DFT results

trigonal SnZr₃SSe₇ (space group No. 156) by rVV10 → single-crystal elastic constant C33 40.95 GPa, single-crystal elastic constant C44 9.40 GPa, Poisson's ratio ν_H in the Hill approximation 0.256
orthorhombic ordered Mg₀.₇₅Zn₀.₂₅O (space group No. 65), +2% biaxial strain in (001), no Poisson relaxation by r2SCAN meta-GGA → mean NN distance 2.123 Å, min. O–1NN distance 2.108 Å, maximum first-shell O–neighbour separation r_max 2.176 Å
trigonal NiScGa₂S₅ (space group No. 156), double counting: following, bands: pbesol, kelvin: 600 by PBEsol+DMFT at 600 K → DMFT magnetic-ion character of the band-edge states (lesser of the two edge values, 0 if there is no gap or a broad band defines it) 0.00 %
C8H3Cl2CuNO4 (space group P21/c) by r²SCAN+rVV10 → average net Bader charge per Cu atom 1.28 e, average net Bader charge per C atom 0.59 e, average net Bader charge per O atom -1.15 e, average net Bader charge per N atom -1.39 e, average net Bader charge per H atom 0.13 e, average net Bader charge per Cl atom -0.20 e
cubic YCo₃C (space group No. 221) by r2SCAN meta-GGA → V/N 12.4 Å3/atom
rhombohedral Y₃O (space group No. 167) by r2SCAN meta-GGA → average net Bader charge per Y atom 0.52 e, average net Bader charge per O atom -1.57 e
C15 LaOs₂ by r2SCAN meta-GGA → mass per unit volume 14.98 g/cm^3, cohesive energy of the solid 6.70 eV atom⁻¹, D(E_F) 1.071 per eV per atom
tetragonal Mg₂ZnCrN₄ (space group No. 121) by r²SCAN shifted to the HSE06 gap → theoretical E_onset − E_g 0.92 eV, threshold energy for direct absorption of 10 per micrometer 2.87 eV, α at 589 nm (direct transitions only) 0.00 per μm, ideal solar conversion efficiency of a 0.5 micron thick PV cell without phonon-assisted absorption 4.1 %
Ga0.6875Al0.3125N/Ga0.1875Al0.8125N heterostructure, strained to Ga0.1875Al0.8125N (0001) by HSE06 + spin-orbit coupling → conduction-band edge of the second layer above that of the first layer 0.685 eV, theoretical E_g(first layer) 3.947 eV, theoretical E_g(second layer) 5.086 eV
monoclinic Ba₅Pt₅Zn₂ (space group No. 12) by r2SCAN meta-GGA → d_NN(Pt–Zn) 2.56 Å, shortest Pt–Pt bond length 2.79 Å, d_NN(Ba–Pt) 3.17 Å
tetragonal Cd₂SnGeAs₄ (space group No. 82), Li interstitial by the study of a defect (r²SCAN+rVV10, against HSE06's band edges) → defect formation energy E_f (E_F at midgap, most favorable chemical potentials) 0.27 eV, formation energy of the interstitial with the Fermi level at midgap, referenced to the pure element -1.03 eV
tetragonal Ca₄AuCu (space group No. 97), -1% (001) biaxial strain by r2SCAN meta-GGA → V/N 28.6 Å3/atom
Cs2PtBr4 (space group P4/mmm) by HSE06 hybrid DFT → theoretical direct gap E_g^dir 3.06 eV, theoretical energy gap including spin-orbit interaction 2.74 eV, theoretical spin-orbit-corrected direct band-gap energy 2.74 eV
rhombohedral Ge₃Pb₆C (space group No. 160) by PET-OMAD-S (machine-learned potential) → V/N 30.7 Å3/atom
Mn2CoPtN (space group P4/mmm) by r2SCAN meta-GGA → d_NN(Co–N) 1.85 Å, d_NN(Mn–N) 2.01 Å, d_NN(Mn–Pt) 2.73 Å
thorium oxysulfide (001)/indium phosphide (100) interface, coincidence cell 2 by r²SCAN+rVV10 with HSE06 band edges → valence-band edge of the film above that of the substrate -1.30 eV, conduction-band edge of the film above that of the substrate -0.837 eV
tetragonal Hf(P₂S₆)₂ (space group No. 88) by r2SCAN meta-GGA → electron band mass 2.50 m₀
rhombohedral SrAg₂PbCl₆ (space group No. 148) by r²SCAN+rVV10 → basal-plane hole effective mass 3.9 m₀, hole mass parallel to the c-axis 6.3 m₀
a-N₀.₄₉Si₀.₄₆B₀.₀₅ (ρ = 2.811 g/cm³) by r²SCAN+rVV10 (remark: a learned potential made the glass) → average Z*(B) 1.76 e, average Z*(N) -2.68 e, average Z*(Si) 2.69 e
Ni2Si on BP(110) by r2SCAN meta-GGA → interface energy 2.01 J/m2
CdMnIn4Se8 (space group P-4) by r²SCAN+rVV10 → E_above_hull 2 meV atom⁻¹, cohesive energy of the solid 3.38 eV atom⁻¹, mass per unit volume 5.31 g/cm^3
monoclinic Rb₅SiO₄(OH) (space group No. 12) by r2SCAN meta-GGA → electron mass 22° off the a-axis 0.45 m₀, electron m* (∥ b) 0.47 m₀, effective electron mass at 3° to the [101] direction 0.52 m₀
hexagonal AgAlO₂ (space group No. 194), substitutional Ti on the Al site by r²SCAN with HSE06 band edges (remark: further charges may be stable) → E(+/0) - E_VBM 2.23 eV
a-Al₀.₅N₀.₅, Na interstitial, site-averaged, E_F at the VBM, referenced to bcc Na by r2SCAN meta-GGA (remark: the same calculation in HSE06 failed its lab check in oxides; a learned potential made the glass) → E_form for charge state +1 -0.31 eV, E_form for charge state 0 2.10 eV
monoclinic ScVTe₂O₈ (space group No. 14) by r²SCAN+rVV10 → d_NN(V–O) 1.62 Å, d_NN(Te–O) 1.86 Å, d_NN(Sc–O) 2.00 Å
cubic YAgZn₄ (space group No. 216) by r2SCAN meta-GGA → shortest Zn–Zn bond length 2.62 Å, d_NN(Ag–Zn) 3.08 Å, d_NN(Y–Zn) 3.08 Å
orthorhombic VMn₂B₄ (space group No. 71) by r²SCAN+DMFT at 600 K with a fixed double counting → DMFT magnetic-ion character of the band-edge states (lesser of the two edge values, 0 if there is no gap or a broad band defines it) 0.00 %
tetragonal BaPbCoGe₂ (space group No. 107) by optB88-vdW → V/N 23.5 Å3/atom
orthorhombic CaMnAl₄ (space group No. 51) by r²SCAN + spin-orbit coupling → magnetic anisotropy constant K 0.013 MJ/m³, dimensionless magnetic hardness (κ) 0.48, upper limit of the energy product 14 kJ/m³, spin magnetization μ₀M 0.26 T
orthorhombic Y₃MnS₆ (space group No. 36) by r2SCAN meta-GGA → magnetic moment 0.00 μB/atom
trigonal Sr₂CaS₃ (space group No. 164) by HSE06 hybrid DFT → high-frequency dielectric constant ε_∞ 4.31, optical refractive index 2.08, n_max − n_min 0.002, electronic zero-frequency reflectivity R(0) 0.122, high-frequency polarizability α_∞ 19.3 Å³ per formula unit
cubic Co₃InB (space group No. 221) by r2SCAN meta-GGA → density of states at the Fermi energy 0.38 per eV per atom